| formula | symmetry | system | theory | remark | result |
|---|---|---|---|---|---|
| Ni-Ag-Al compound NiAg<sub>4</sub>Al<sub>5</sub> | P3m1 | - | PET-OMat-S (machine-learned potential) | - | elastic stiffness constant C<sub>44</sub> 1.87 GPa; isotropic Poisson ratio (VRH) 0.447 |
| BaTi<sub>4</sub>Se<sub>8</sub> (barium titanium selenide) | R-3m | - | r2SCAN+rVV10 | - | V<sub>zz</sub>(Ba) -9.55 ×10²¹ V/m²; asymmetry parameter of the electric field gradient at Ba 0.00; Ba NQCC (absolute value) 54.5 MHz; max. NQR freq. (Ba) 27.2 MHz |
| CaO<sub>2</sub>H<sub>2</sub> | C2/c | - | r²SCAN | - | mean atoms-in-molecules (AIM) charge on Ca 1.62 e; mean atoms-in-molecules (AIM) charge on O -1.36 e; mean atoms-in-molecules (AIM) charge on H 0.55 e |
| ordered Hf<sub>0.5</sub>Zr<sub>0.5</sub>O<sub>2</sub> | Pc | Al<sub>Hf</sub>–La<sub>Zr</sub> center, an ordered alloy | HSE | Al_Hf–La_Zr(0) can rearrange into a lower defect; the host may rearrange around Al_Hf–La_Zr(0); Al_Hf–La_Zr can rearrange into a lower defect | net spin magnetic moment m<sub>s</sub> at defect charge 0 0 μ_B |
| Ir-Pd compound Ir<sub>3</sub>Pd<sub>5</sub> | Cmmm | - | PET-MAD-S 1.6 (machine-learned potential) | - | E<sub>form</sub> 0.17 eV atom⁻¹ |
| KSmF<sub>4</sub> (potassium samarium fluoride) | Pnma | - | r2SCAN shifted to the HSE06 gap | - | zero-frequency electronic refractive index 1.51; electronic dielectric constant 2.29; index of refraction at 589 nm 1.52; birefringence in the long-wavelength limit 0.009; birefringence at 589 nm 0.009; ν<sub>d</sub> 99 |
| C<sub>10</sub>H<sub>24</sub>Mn<sub>2</sub>O<sub>14</sub> | P-1 | - | r2SCAN+rVV10 | - | m<sub>e</sub>* at 18° from [10−1] 3.8 m₀; m<sub>e</sub>* at 19° from [101] 5.8 m₀; effective mass of electrons (8° from the normal to the a–c plane) 28 m₀ |
| Pd-Cu-Zn compound Pd<sub>3</sub>Cu<sub>2</sub>Zn | P4/mmm | - | r²SCAN | - | ρλ figure of merit along the worst transport axis 14.1 ×10⁻¹⁶ Ω m² |